Simulation summary

3C-SiC in F-43m, As on C's site
functional: hybrid DFT (HSE06)
remark: further charges may be stable
transition level below conduction band (+1/0): 0.04 eV
measured: SiC (4H, P63mc): defect level below the conduction band 67 meV (for As, donor, hexagonal site, Hall effect)